Computed values

Crystal	Symmetry	Method	Result
LaSc2MgPd4	No. 166	r²SCAN	absorptive part of the interband relative permittivity at 0.5 eV 92; absorptive part of the interband relative permittivity at 0.75 eV 64; absorptive part of the interband relative permittivity at 1 eV 59; absorptive part of the interband relative permittivity at 1.25 eV 37; absorptive part of the interband relative permittivity at 1.5 eV 17; absorptive part of the interband relative permittivity at 2 eV 7.3
TiTa2Fe3	No. 123	r²SCAN	computed E_g^SOC 0.00 eV